According to PBEsol, LaPtSbO6 in #149 has a unit cell volume of 124.4 Å³ and a number of formula units Z of 1. According to r2SCAN+D4, Ga8P7As in #216 has a unit cell volume of 1300 Å³, a number of formula units Z of 4 and a volume per atom of 20.30 Å³.